DFT results

Crystal  Space group  Case  Functional  Remark  Result
tetragonal Pt5GeAs  P4/mmm, #123  -  DFT-r2SCAN  metallic, and in good metals electrons carry most of the heat  bulk-to-shear modulus ratio 10.4; vl 3.69 km s⁻¹; shear wave velocity 1.08 km s⁻¹; average elastic wave velocity vm 1.23 km s⁻¹; Debye temperature θD 145 K; theoretical minimum κL 0.51 W m⁻¹ K⁻¹
Nd3FeO6  Cmc21  -  r2SCAN+U and HSE06  signs depend on the cell's orientation  piezoelectric stress coefficient e15 0.26 C m⁻²; piezoelectric stress coefficient e24 0.09 C m⁻²; piezoelectric stress coefficient e31 -0.04 C m⁻²; piezoelectric stress coefficient e32 -0.19 C m⁻²; piezoelectric stress coefficient e33 0.14 C m⁻²
chalcopyrite CdGeAs2  -  -  DFT-HSE06  -  volume 25 Å^3/atom
Rb4PbO4  P-1  at 300 K  DFT-r2SCAN  -  κph ∥ a 0.92 W m⁻¹ K⁻¹; κph ∥ b 0.76 W m⁻¹ K⁻¹; lattice thermal conductivity along the c axis 0.78 W m⁻¹ K⁻¹
triclinic Ag2PdIrF8  P-1, #2  -  DFT-HSE06  -  largest unsigned sphere-projected magnetic moment among iridium sites 0.52 μ_B
Y4Mg3In  R-3m  -  DFT-r2SCAN  -  average net Bader charge per Y atom 1.15 e; average net Bader charge per Mg atom -0.73 e; average net Bader charge per In atom -2.42 e
monoclinic Ga2S3  -  negative charge carriers (e⁻)  r2SCAN + spin-orbit coupling  -  S at carrier concentration 1e+18 cm⁻³ and T = 600 K -439 μV K⁻¹; S at carrier concentration 1e+19 cm⁻³ and T = 600 K -250 μV K⁻¹; S at carrier concentration 1e+20 cm⁻³ and T = 600 K -130 μV K⁻¹; S at carrier concentration 1e+21 cm⁻³ and T = 600 K -70 μV K⁻¹
monoclinic CuAlSeS  Cc, #9  -  DD-r2SCANH with spin-orbit coupling  -  theoretical energy band gap 3.0 eV